DFT results

Crystal & Space group & Theory & Absolute value of eQV_zz/h at the nickel nucleus [MHz] & Highest nuclear quadrupole resonance frequency of nickel [MHz] \\
\hline
Ti3VNi2 & Pmma & r²SCAN & 5.47 & 2.82 \\